First-principles data

NaSe2 [I-42d] | HSE06 | computed E_gap 2.08 eV
Ce3O [P4/nmm] | GGA-PBEsol | magnetization M 0.00 μB/atom
AlSnSbO6 [P-31c, #163], Mössbauer signal from 121Sb nuclei | r²SCAN | isomer shift (IS) at the Sb site relative to InSb 8.40 mm/s | Sb quadrupole interaction eQV_zz -1.86 mm/s | EFG Vzz (Sb) 4.24 ×10²¹ V/m² | η of the EFG at Sb 0.00
BeZnS2 [P3m1, #156] | GGA-PBEsol (remark: doubtful: two programs disagree under PBEsol) | linear birefringence (e-ray index minus o-ray index) 0.065